formula & symmetry & theory & remark & result \\
\hline
La$_{4}$FeSb$_{2}$S$_{10}$ & Pbcm & r²SCAN & - & Néel point 23 K; mean-field transition temperature T$_{MF}$ 57 K; Weiss temperature -8.6 K; magnon band width 10 meV; maximum spin wave speed c$_{max}$ 3.5 km/s \\
GdYO$_{2}$Br$_{2}$ & P4mm & r²SCAN+rVV10 & - & Néel point 2.7 K; mean-field transition temperature T$_{MF}$ 6.8 K; Weiss temperature -7.3 K; magnon band width 0.50 meV; maximum spin wave speed c$_{max}$ 0.21 km/s \\
CoRhSb$_{2}$ & Pmma & r²SCAN & The state that began with all its spins parallel has lost its moments, and lies 22 meV per spin above this order in r2SCAN, which is far less than parallel spins do in the model. So its spins don't follow the model, and none of these values can be relied on & Néel point 307 K; mean-field transition temperature T$_{MF}$ 372 K; Weiss temperature -147 K; magnon band width 278 meV \\
RbGdHgS$_{3}$ & Cmcm & r²SCAN+rVV10 & - & Néel point 2.8 K; mean-field transition temperature T$_{MF}$ 7.4 K; Weiss temperature -8.1 K; magnon band width 0.54 meV; maximum spin wave speed c$_{max}$ 0.28 km/s \\
SrMoF$_{5}$ & C2/c & r²SCAN+U & - & Néel point 0.81 K; mean-field transition temperature T$_{MF}$ 2.5 K; Weiss temperature -2.1 K; magnon band width 0.48 meV; maximum spin wave speed c$_{max}$ 0.22 km/s; slowest magnon speed 0.05 km/s \\
MnInPaO$_{6}$ & P312 & r²SCAN+U & - & Néel point 3.1 K; mean-field transition temperature T$_{MF}$ 5.5 K; Weiss temperature -12 K; magnon band width 1.5 meV; maximum spin wave speed c$_{max}$ 1.1 km/s; slowest magnon speed 0.32 km/s \\
K$_{2}$Na$_{4}$Co$_{2}$O$_{5}$ & P4$_{2}$/mnm & r²SCAN & - & Néel point 23 K; mean-field transition temperature T$_{MF}$ 372 K; Weiss temperature -377 K; magnon band width 34 meV \\
Rb$_{2}$VCl$_{5}$ & Fmm2 & r²SCAN+U+rVV10 & - & Néel point 3.5 K; mean-field transition temperature T$_{MF}$ 4.6 K; Weiss temperature -2.8 K; magnon band width 1.4 meV; maximum spin wave speed c$_{max}$ 0.74 km/s; slowest magnon speed 0.50 km/s \\